First-principles data

* AuIrS₂ (R-3m): MS-B86bl formation energy -0.19 eV/atom
* LaNbGe (P4/nmm): r2SCAN meta-GGA formation energy -0.66 eV/atom
* Pb4(BO3)2(SO4) (P21/c): HSE06, corrected for spin-orbit coupling formation energy -1.61 eV/atom
* Sc₃CoNi (Pmmn): r2SCAN meta-GGA formation energy -0.23 eV/atom
* Sc₃VC₄ (Immm): r2SCAN meta-GGA formation energy -0.57 eV/atom
* BaAu2GaSn (P4/nmm): r2SCAN meta-GGA formation energy -0.63 eV/atom
* Rb₂Sc₂F₄Br₃Cl (I4mm): HSE06 hybrid DFT formation energy -2.99 eV/atom
* Ir6ZnGa5 (Cmmm): r2SCAN meta-GGA formation energy -0.45 eV/atom
* Ag₂HgSnSSe₃ (Cm): r2SCAN meta-GGA formation energy -0.29 eV/atom
* CsCl-type LaMg: HSE06+D3 formation energy -0.15 eV/atom [experiment: formation enthalpy -24.3 kJ/mol (298 K)]
* Yb₃Cd₂As₂Se₂ (R-3m): r2SCAN meta-GGA formation energy -1.39 eV/atom
* Ta₃PtN (Pmmm): r²SCAN+SOC formation energy -0.69 eV/atom
* Sn₂Sb₂Te₄S (P-3m1): r²SCAN+rVV10 formation energy -0.22 eV/atom
* Pd₆SnSb₂ (P-62m): r2SCAN meta-GGA formation energy -0.46 eV/atom
* Zr₂CrFe₃ (R-3m): DFT-LDA (remark: not the ground state; doubtful: it includes the strain energy of another functional's geometry) formation energy -0.14 eV/atom
* BaAg2SiTe4 (I222): DFT (PBEsol) formation energy -0.49 eV/atom
* Rb4NaCe3O8 (R-3m): r²SCAN+U formation energy -2.70 eV/atom
* Zr₄CN₃ (R-3m): r²SCAN+rVV10 formation energy -1.80 eV/atom
* BiVO₄ (bismuth vanadate) (P3₂12): r2SCAN meta-GGA formation energy -2.02 eV/atom
* Ti₃Rh₂Pd (P4/mmm): DFT-LDA (remark: doubtful: it includes the strain energy of another functional's geometry) formation energy -0.66 eV/atom
* Ba2MnRuO6 (C2/m): r²SCAN+U formation energy -2.34 eV/atom
* Pt₅CuZn₄ (P4/mmm): RPA@PBEsol (remark: doubtful: it includes the strain energy of another functional's geometry) formation energy -0.54 eV/atom
* BaVF6 (P-1): r²SCAN+U formation energy -3.56 eV/atom
* C₁₀H₁₂Sb₂O₄ (P-1): rVV10 formation energy -0.23 eV/atom